Computed values

r2SCAN+U gives RbWO₈P₂ (P2₁/c) (T = 300 K) a frequency below which heat is carried (50%) of 49 cm-1 and a frequency below which heat is carried (90%) of 356 cm-1.
r2SCAN+rVV10 gives I4/mmm VNi3(112) on F-43m GaN(110) a shortest distance across of 1.82 Å and an interface dipole of 0.775 eV.